rhombohedral ZnAl$_{10}$O$_{16}$ (#160), substitutional silicon impurity at the aluminum site, 3a site (0, 0, 0.31), most favorable growth conditions for the defect; r2SCAN with HSE06 band edges (remark: further charges may be stable); formation energy with Fermi level in mid gap 0.38 eV
hexagonal BaGa(BO$_3$)F$_2$ (#176), oxygen-site vacancy, at the chemical potential limit most favorable to the defect; r2SCAN with HSE06 band edges (remark: further charges may be stable); formation energy with Fermi level in mid gap 1.82 eV
Mg2Al2S5 (P-3m1), S on Al's site, in the growth that favours it most; r2SCAN+rVV10 with HSE06 band edges; formation energy with Fermi level in mid gap 1.00 eV
In6MoO12 (R-3), Mo on In's site, in the growth that favours it most; r2SCAN with HSE06 band edges (remark: further charges may be stable); formation energy with Fermi level in mid gap -2.97 eV
rhombohedral CdInAsS (#160), substitutional lithium impurity at the cadmium site, at the chemical potential limit most favorable to the defect; r2SCAN+rVV10 with HSE06 band edges; formation energy with Fermi level in mid gap 0.61 eV
Cd3SeS2 (Fdd2), S on Cd's site, site 16b at 0.01 0.08 0.5, in the growth that favours it most; r2SCAN+rVV10 with HSE06 band edges; formation energy with Fermi level in mid gap 2.15 eV
orthorhombic Ba$_2$BiInS$_5$ (#36), bismuth-on-indium antisite defect, at the chemical potential limit most favorable to the defect; r2SCAN+rVV10 with HSE06 band edges (remark: further charges may be stable); formation energy with Fermi level in mid gap 0.14 eV
gahnite (zinc aluminate), substitutional erbium impurity at the zinc site, at the chemical potential limit most favorable to the defect; r2SCAN with HSE06 band edges; formation energy with Fermi level in mid gap 1.02 eV